{"formula": "CuHgInTe3", "sg": "C2221", "xc": "r2SCAN+rVV10", "cell volume V [Å³]": 754.1, "number of formula units Z": 4}
{"formula": "polarite (Pd2PbBi)", "xc": "r²SCAN", "cell volume V [Å³]": 677.1, "number of atoms in the cell": 32}
{"formula": "SbGa2PAs2", "sg": "Cm", "xc": "PET-OMAD-S (machine-learned potential)", "cell volume V [Å³]": 284.1, "number of formula units Z": 2}
{"formula": "TiAu6In2", "sg": "C2/m", "xc": "r²SCAN", "cell volume V [Å³]": 332.1, "number of formula units Z": 2, "volume per atom [Å³]": 18.45}
{"formula": "ordered Si0.25Ge0.75", "sg": "P3m1", "xc": "r²SCAN", "cell volume V [Å³]": 88.12, "number of atoms in the cell": 4}
{"formula": "Cd2OSe", "sg": "R-3m", "xc": "SevenNet-0 (machine-learned potential)", "cell volume V (hexagonal axes, Z = 3) [Å³]": 216.2}
{"formula": "rhombohedral KNbO3", "sg": "R3m", "xc": "SevenNet-l3i5+D3(BJ) (machine-learned potential)", "cell volume V (hexagonal axes) [Å³]": 200.3, "number of formula units Z": 3}
{"formula": "BaAg2SiS2Te2", "sg": "C2", "xc": "HISS+SOC", "cell volume V (Z = 2) [Å³]": 444.5, "volume per atom [Å³]": 27.78}
{"formula": "FePdPt2Ni4", "sg": "P-4m2", "xc": "GGA-PBEsol", "cell volume V (16 atoms) [Å³]": 197.2, "volume per atom [Å³]": 12.32}
{"formula": "Mn2MgB2", "sg": "Cmmm", "xc": "SevenNet-l3i5 (machine-learned potential)", "cell volume V (10 atoms) [Å³]": 100.5, "volume per atom [Å³]": 10.05}
{"formula": "CuAs2O4", "sg": "P42/mbc", "xc": "revPBE+D3", "cell volume V (Z = 4) [Å³]": 417.5, "volume per atom [Å³]": 14.91}
{"formula": "Ti3WCu3", "sg": "R3m", "xc": "GGA-PBEsol", "cell volume V (hexagonal axes) [Å³]": 301.3, "number of formula units Z": 3, "volume per atom [Å³]": 14.35}
{"formula": "CsKBrI", "sg": "R3m", "xc": "DFT-LDA", "cell volume V (hexagonal axes) [Å³]": 484.6, "number of atoms in the cell": 12}
{"formula": "CsSrI3", "sg": "P1", "xc": "GGA-PBE", "cell volume V [Å³]": 274.8, "number of atoms in the cell": 5, "volume per atom [Å³]": 54.95}
{"formula": "Mn2Co3Ni3", "sg": "Pmm2", "xc": "GGA-PBEsol", "cell volume V (Z = 1) [Å³]": 83.22, "volume per atom [Å³]": 10.40}
{"formula": "Hf2TaB6", "sg": "P6/mmm", "xc": "r²SCAN", "cell volume V (9 atoms) [Å³]": 86.31}
{"formula": "Na2BaCuV2O8", "sg": "C2/c", "xc": "r2SCAN+U", "cell volume V (Z = 4) [Å³]": 747.6}
{"formula": "PbGa4O8", "sg": "C2/m", "xc": "HSE", "cell volume V (26 atoms) [Å³]": 309.9}
{"formula": "La4Ag5Au", "sg": "Amm2", "xc": "HISS", "cell volume V [Å³]": 537.8, "number of atoms in the cell": 20}
{"formula": "HfSi3O8", "sg": "C2", "xc": "GGA-PBEsol", "cell volume V (24 atoms) [Å³]": 424.9}
{"formula": "Sc5Mn4Pd", "sg": "P4/mmm", "xc": "GGA-PBEsol", "cell volume V [Å³]": 160.4, "number of formula units Z": 1}
{"formula": "CsSc4GeO2Te2", "sg": "P4/mmm", "xc": "r²SCAN", "cell volume V [Å³]": 234.6, "number of formula units Z": 1}
{"formula": "LaYNb2O8", "sg": "C2", "xc": "GGA-PBEsol", "cell volume V [Å³]": 307.3, "number of atoms in the cell": 24}
{"formula": "SrLaMnTaO6", "sg": "Pc", "xc": "r2SCAN+U", "cell volume V (20 atoms) [Å³]": 265.4}